r²SCAN with HSE06 band edges gives a Na-on-Er antisite in NaErO2 [C2/c] (lattice site 4e (0, 0.31, 0.25), growth environment where the defect forms most readily) (remark: further charges may be stable) a formation energy (EF = Eg/2) of -1.51 eV. r²SCAN with HSE06 band edges predicts that a Cl dopant on an O site in Ag6Mo10O33 [P-1] (2i site at (0.04, 0.62, 0.63), in equilibrium with the host's decomposition products) has a formation energy (EF = Eg/2) of 1.35 eV. r²SCAN with HSE06 band edges predicts that a Pb-on-Ti antisite in PbTi3O7 [P2_1/m] (lattice site 2e (0.55, 0.25, 0.9), growth environment where the defect forms most readily) (remark: further charges may be stable) has a formation energy (EF = Eg/2) of 1.79 eV. r²SCAN with HSE06 band edges gives a Ti dopant on a Ta site in tetragonal Ba2YTaO6 (in the growth limit that most favours this defect) a formation energy (EF = Eg/2) of -0.47 eV. r²SCAN+rVV10 with HSE06 band edges predicts that an interstitial Li atom in trigonal Te (in the growth limit that most favours this defect) has a formation energy (EF = Eg/2) of 0.78 eV. r²SCAN+rVV10 with HSE06 band edges predicts that a Cu-on-Tl antisite in Tl3Cu3Ta2S8 [C2] (2a site at x = 0, y = 0, z = 0, growth conditions giving the lowest defect formation energy) has a formation energy (EF = Eg/2) of 0.94 eV. r²SCAN with HSE06 band edges predicts that Mg on Y's site in Y2OS2 [P21/c] (site 4e at 0.08 0.14 0.32, in the growth that favours it most) (remark: further charges may be stable) has a formation energy (EF = Eg/2) of 0.54 eV. r²SCAN+rVV10 with HSE06 band edges predicts that a C dopant on an As site in Sr4As2O [I4/mmm] (in the growth limit that most favours this defect) has a formation energy (EF = Eg/2) of 2.58 eV. r²SCAN+rVV10 with HSE06 band edges gives a Se-on-Ge antisite in Ge2TeSe [Pm] (Wyckoff site 1b, x = 0.46, y = 0.5, z = 0.47, growth conditions minimizing the defect formation energy) (remark: further charges may be stable) a formation energy (EF = Eg/2) of 0.85 eV. r²SCAN with HSE06 band edges predicts that Hf on Zr's site in Hf3ZrO8 [P1] (in the growth that favours it most) (remark: further charges may be stable; Its formation energy is below zero at every Fermi level, so either the crystal takes up this defect in bulk, or a competing phase that would limit it isn't listed) has a formation energy (EF = Eg/2) of -0.17 eV. r²SCAN+rVV10 with HSE06 band edges gives interstitial Se in MgCd4Se5 [I-4] (in the growth that favours it most) a formation energy (EF = Eg/2) of 1.52 eV. r²SCAN with HSE06 band edges gives an interstitial Pt atom in AlN (in the growth limit that most favours this defect) (remark: further charges may be stable) a formation energy (EF = Eg/2) of 8.37 eV. r²SCAN with HSE06 band edges predicts that a vacancy on the Cd sublattice in alpha-CdP2 (in the growth limit that most favours this defect) (remark: further charges may be stable) has a formation energy (EF = Eg/2) of 1.67 eV. r²SCAN+rVV10 with HSE06 band edges predicts that interstitial Na in NaSmSe2 [R-3m] (in the growth limit that most favours this defect) has a formation energy (EF = Eg/2) of 0.03 eV. r²SCAN with HSE06 band edges predicts that a vacancy on the Ti sublattice in Bi2Ti4O11 [C2/m] (Wyckoff 4i, x = 0.12, y = 0, z = 0.53, growth conditions giving the defect its lowest formation energy) (remark: By its imaginary polar vibration the perfect crystal would distort at 0 K, and these numbers are for the undistorted form) has a formation energy (EF = Eg/2) of 2.41 eV. r²SCAN+rVV10 with HSE06 band edges predicts that a Mg dopant on an Al site in CuAu-ordered InAlAs2 [P-4m2] (in the growth limit that most favours this defect) has a formation energy (EF = Eg/2) of 0.22 eV. r²SCAN with HSE06 band edges gives a N dopant on a Se site in AgZn2AlSe4 [I-42m] (in the growth limit that most favours this defect) (remark: further charges may be stable) a formation energy (EF = Eg/2) of 2.66 eV. r²SCAN with HSE06 band edges predicts that Tl on Pb's site in Pb4ZrTi3O12 [I4mm] (in the growth that favours it most) (remark: further charges may be stable) has a formation energy (EF = Eg/2) of 0.10 eV. r²SCAN with HSE06 band edges gives a N-on-Si antisite in Ca5Si2N6 [C2/m] (Wyckoff 4i, x = 0.35, y = 0, z = 0.93, growth conditions giving the defect its lowest formation energy) (remark: further charges may be stable) a formation energy (EF = Eg/2) of 4.16 eV. r²SCAN with HSE06 band edges predicts that a Cl dopant on a Se site in BiRuSe [P2_1/c] (in the growth limit that most favours this defect) (remark: further charges may be stable) has a formation energy (EF = Eg/2) of 1.36 eV. r²SCAN with HSE06 band edges predicts that a vacancy on the Ga sublattice in Ga4SiO8 [C2/m] (Wyckoff 4i, x = 0.46, y = 0, z = 0.28, growth conditions giving the defect its lowest formation energy) has a formation energy (EF = Eg/2) of 3.05 eV. r²SCAN with HSE06 band edges predicts that a N dopant on an O site in delta-WO3 (Wyckoff 2i, x = 0.22, y = 0.03, z = 1.01, growth conditions giving the defect its lowest formation energy) has a formation energy (EF = Eg/2) of 3.31 eV. r²SCAN+rVV10 with HSE06 band edges predicts that a Li dopant on a Hg site in HgIn4As4Se [R3m] (in the growth limit that most favours this defect) has a formation energy (EF = Eg/2) of 0.97 eV. r²SCAN+rVV10 with HSE06 band edges gives a vacancy on the Se sublattice in CuTiPSe5 [P-1] (Wyckoff 2i, x = 0.09, y = 0.08, z = 0.29, growth conditions giving the defect its lowest formation energy) (remark: further charges may be stable) a formation energy (EF = Eg/2) of 0.72 eV. r²SCAN+rVV10 with HSE06 band edges gives an interstitial As atom in 2H-WS2 (in the growth limit that most favours this defect) a formation energy (EF = Eg/2) of 4.74 eV. r²SCAN+rVV10 with HSE06 band edges predicts that Cl on S's site in CsDyS4 [P4/nbm] (in the growth that favours it most) has a formation energy (EF = Eg/2) of 1.60 eV. r²SCAN with HSE06 band edges gives a Si dopant on a B site in calcite-type ScBO3 (in the growth limit that most favours this defect) a formation energy (EF = Eg/2) of 1.28 eV. r²SCAN+rVV10 with HSE06 band edges gives an interstitial H atom in Sr2TbAlSe5 [Cmc2_1] (in the growth limit that most favours this defect) a formation energy (EF = Eg/2) of 1.61 eV. r²SCAN+rVV10 with HSE06 band edges gives an interstitial H atom in Cd3BeTe4 [P-43m] (in the growth limit that most favours this defect) a formation energy (EF = Eg/2) of 1.77 eV. r²SCAN+rVV10 with HSE06 band edges predicts that Sn on In's site in zinc-blende InSb [F-43m] (in the growth that favours it most) (remark: further charges may be stable) has a formation energy (EF = Eg/2) of 0.06 eV. r²SCAN+rVV10 with HSE06 band edges predicts that interstitial Cl in BaPtCl6 [C2/c] (in equilibrium with the phases into which the crystal would decompose) has a formation energy (EF = Eg/2) of 1.98 eV. r²SCAN with HSE06 band edges gives a Mg-on-Si antisite in HT-clinoenstatite MgSiO3 (in the growth limit that most favours this defect) a formation energy (EF = Eg/2) of 3.02 eV.